Task: estimate the r2SCAN meta-GGA result for ZrTaGaC (P-6m2).
Answer: average interband contribution to Im(ε) in the 800–2500 nm range 33

Task: estimate the r2SCAN meta-GGA result for HfCrAl5 (P4/mmm).
Answer: average interband contribution to Im(ε) in the 800–2500 nm range 21

Task: estimate the r2SCAN meta-GGA result for BaPd2Au (R-3m).
Answer: average interband contribution to Im(ε) in the 800–2500 nm range 22

Q: What does r2SCAN meta-GGA give for Ge₆Ni₆Sc (#71)?
A: The average interband contribution to Im(ε) in the 800–2500 nm range is 35.

Task: estimate the r2SCAN meta-GGA result for GeNiRh (#62).
Answer: average interband contribution to Im(ε) in the 800–2500 nm range 35

Q: What does r2SCAN meta-GGA give for Ca₃Pt₂Si₄ (#12)?
A: The average interband contribution to Im(ε) in the 800–2500 nm range is 18.

Q: What does r2SCAN meta-GGA give for AuBi₂Rh₂ (#127)?
A: The average interband contribution to Im(ε) in the 800–2500 nm range is 51.

Q: What does r2SCAN meta-GGA give for Ni₂Si₃Ti₃ (#63)?
A: The average interband contribution to Im(ε) in the 800–2500 nm range is 34.

Q: What does r2SCAN meta-GGA give for GaSiTi₄ (#124)?
A: The average interband contribution to Im(ε) in the 800–2500 nm range is 33.

Task: estimate the r2SCAN meta-GGA result for Pt₂RhRu (#160).
Answer: average interband contribution to Im(ε) in the 800–2500 nm range 93

Q: What does r2SCAN meta-GGA give for BGe₂La₂Ru₂ (#12)?
A: The average interband contribution to Im(ε) in the 800–2500 nm range is 21.

Q: What does r2SCAN meta-GGA give for Sc2NiRh3 (R-3m)?
A: The average interband contribution to Im(ε) in the 800–2500 nm range is 59.